HSE06 + spin-orbit coupling run on t-Na3PS4, free carriers (electrons) finished: Seebeck coefficient at 600 K (doping 1e+18 per cm³) = -516 μV/K, Seebeck coefficient at 600 K (doping 1e+19 per cm³) = -320 μV/K, Seebeck coefficient at 600 K (doping 1e+20 per cm³) = -141 μV/K, Seebeck coefficient at 600 K (doping 1e+21 per cm³) = -44 μV/K
HSE06 + spin-orbit coupling run on Ba2O8Ti3 in C2/m, No. 12, p-type transport finished: Seebeck coefficient at 600 K (doping 1e+18 per cm³) = 776 μV/K, Seebeck coefficient at 600 K (doping 1e+19 per cm³) = 577 μV/K, Seebeck coefficient at 600 K (doping 1e+20 per cm³) = 380 μV/K, Seebeck coefficient at 600 K (doping 1e+21 per cm³) = 193 μV/K
r2SCAN + spin-orbit coupling run on Ag2BaSe2 in P-3m1, No. 164, p-type transport (remark: The undoped crystal's own electrons and holes change the coefficient by 10 μV/K or more up to 10¹⁸ per cm³ at 900 K, and the second set's often at heavier doping and lower temperature too. Those values hang on the gap, and on giving electrons and holes the same relaxation time. r2SCAN usually makes a gap too narrow. HSE06 gives these bands a gap of 1.50 eV) finished: Seebeck coefficient at 600 K (doping 1e+18 per cm³) = 601 μV/K, Seebeck coefficient at 600 K (doping 1e+19 per cm³) = 407 μV/K, Seebeck coefficient at 600 K (doping 1e+20 per cm³) = 235 μV/K, Seebeck coefficient at 600 K (doping 1e+21 per cm³) = 118 μV/K
r2SCAN + spin-orbit coupling run on Si2BP in I-42d, electrons (remark: The undoped crystal's own electrons and holes change the coefficient by 10 μV/K or more up to 10¹⁸ per cm³ at 600 K and up to 10¹⁹ at 900 K, and the second set's often at heavier doping and lower temperature too. Those values hang on the gap, and on giving electrons and holes the same relaxation time. r2SCAN usually makes a gap too narrow. HSE06 gives these bands a gap of 0.93 eV) finished: Seebeck coefficient at 600 K (doping 1e+18 per cm³) = -468 μV/K, Seebeck coefficient at 600 K (doping 1e+19 per cm³) = -358 μV/K, Seebeck coefficient at 600 K (doping 1e+20 per cm³) = -178 μV/K, Seebeck coefficient at 600 K (doping 1e+21 per cm³) = -54 μV/K
r2SCAN + spin-orbit coupling run on Bi2TeO6 in Cmce, electrons finished: Seebeck coefficient at 600 K (doping 1e+18 per cm³) = -486 μV/K, Seebeck coefficient at 600 K (doping 1e+19 per cm³) = -291 μV/K, Seebeck coefficient at 600 K (doping 1e+20 per cm³) = -122 μV/K, Seebeck coefficient at 600 K (doping 1e+21 per cm³) = -52 μV/K
HSE06 + spin-orbit coupling run on Cd3MgS4 in P-43m, No. 215, p-type transport finished: Seebeck coefficient at 600 K (doping 1e+18 per cm³) = 716 μV/K, Seebeck coefficient at 600 K (doping 1e+19 per cm³) = 518 μV/K, Seebeck coefficient at 600 K (doping 1e+20 per cm³) = 322 μV/K, Seebeck coefficient at 600 K (doping 1e+21 per cm³) = 145 μV/K
r2SCAN + spin-orbit coupling run on CaLiSb in Pnma, No. 62, free carriers (electrons) (remark: The undoped crystal's own electrons and holes change the coefficient by 10 μV/K or more up to 10¹⁸ per cm³ at 900 K, and the second set's often at heavier doping and lower temperature too. Those values hang on the gap, and on giving electrons and holes the same relaxation time. r2SCAN usually makes a gap too narrow. HSE06 gives these bands a gap of 1.06 eV) finished: Seebeck coefficient at 600 K (doping 1e+18 per cm³) = -632 μV/K, Seebeck coefficient at 600 K (doping 1e+19 per cm³) = -435 μV/K, Seebeck coefficient at 600 K (doping 1e+20 per cm³) = -244 μV/K, Seebeck coefficient at 600 K (doping 1e+21 per cm³) = -89 μV/K
HSE06 + spin-orbit coupling run on B14Cl2Li10O25 in F23, No. 196, free carriers (electrons) finished: Seebeck coefficient at 600 K (doping 1e+18 per cm³) = -617 μV/K, Seebeck coefficient at 600 K (doping 1e+19 per cm³) = -419 μV/K, Seebeck coefficient at 600 K (doping 1e+20 per cm³) = -224 μV/K, Seebeck coefficient at 600 K (doping 1e+21 per cm³) = -38 μV/K
r2SCAN + spin-orbit coupling run on MoO3-II in P2_1/m, No. 11, p-type transport finished: Seebeck coefficient at 600 K (doping 1e+18 per cm³) = 746 μV/K, Seebeck coefficient at 600 K (doping 1e+19 per cm³) = 548 μV/K, Seebeck coefficient at 600 K (doping 1e+20 per cm³) = 349 μV/K, Seebeck coefficient at 600 K (doping 1e+21 per cm³) = 155 μV/K
r2SCAN + spin-orbit coupling run on Sb2Te5 in C2/m, No. 12, free carriers (electrons) (remark: The undoped crystal's own electrons and holes change the coefficient by 10 μV/K or more up to 10¹⁹ per cm³ at 600 K and up to 10¹⁹ at 900 K, and the second set's often at heavier doping and lower temperature too. Those values hang on the gap, and on giving electrons and holes the same relaxation time. r2SCAN usually makes a gap too narrow. HSE06 gives these bands a gap of 0.49 eV) finished: Seebeck coefficient at 600 K (doping 1e+18 per cm³) = -214 μV/K, Seebeck coefficient at 600 K (doping 1e+19 per cm³) = -267 μV/K, Seebeck coefficient at 600 K (doping 1e+20 per cm³) = -131 μV/K
HSE06 + spin-orbit coupling run on La3Cu3Sb4 in I-43d, electrons finished: Seebeck coefficient at 600 K (doping 1e+18 per cm³) = -281 μV/K, Seebeck coefficient at 600 K (doping 1e+19 per cm³) = -264 μV/K, Seebeck coefficient at 600 K (doping 1e+20 per cm³) = -107 μV/K
r2SCAN + spin-orbit coupling run on Zn2SnF6 in P-31m, electrons finished: Seebeck coefficient at 600 K (doping 1e+18 per cm³) = -510 μV/K, Seebeck coefficient at 600 K (doping 1e+19 per cm³) = -314 μV/K, Seebeck coefficient at 600 K (doping 1e+20 per cm³) = -137 μV/K
HSE06 + spin-orbit coupling run on YScF6 in Fm-3m, holes finished: Seebeck coefficient at 600 K (doping 1e+18 per cm³) = 872 μV/K, Seebeck coefficient at 600 K (doping 1e+19 per cm³) = 674 μV/K, Seebeck coefficient at 600 K (doping 1e+20 per cm³) = 476 μV/K, Seebeck coefficient at 600 K (doping 1e+21 per cm³) = 276 μV/K
r2SCAN + spin-orbit coupling run on Ag2MgSnTe4 in I-42m, No. 121, p-type transport (remark: The undoped crystal's own electrons and holes change the coefficient by 10 μV/K or more up to 10¹⁹ per cm³ at 600 K and up to 10¹⁹ at 900 K, and the second set's often at heavier doping and lower temperature too. Those values, of which some even have their sign reversed, hang on the gap, and on giving electrons and holes the same relaxation time. r2SCAN usually makes a gap too narrow. HSE06 gives these bands a gap of 0.64 eV) finished: Seebeck coefficient at 600 K (doping 1e+18 per cm³) = 8 μV/K, Seebeck coefficient at 600 K (doping 1e+19 per cm³) = 332 μV/K, Seebeck coefficient at 600 K (doping 1e+20 per cm³) = 190 μV/K, Seebeck coefficient at 600 K (doping 1e+21 per cm³) = 82 μV/K
HSE run on Nd2O4 in C2/m, No. 12, free carriers (electrons) finished: Seebeck coefficient at 600 K (doping 1e+18 per cm³) = -634 μV/K, Seebeck coefficient at 600 K (doping 1e+19 per cm³) = -436 μV/K, Seebeck coefficient at 600 K (doping 1e+20 per cm³) = -245 μV/K
HSE06 + spin-orbit coupling run on Ba3HfO9Sn2 in P-3m1, No. 164, p-type transport finished: Seebeck coefficient at 600 K (doping 1e+18 per cm³) = 797 μV/K, Seebeck coefficient at 600 K (doping 1e+19 per cm³) = 598 μV/K, Seebeck coefficient at 600 K (doping 1e+20 per cm³) = 400 μV/K, Seebeck coefficient at 600 K (doping 1e+21 per cm³) = 203 μV/K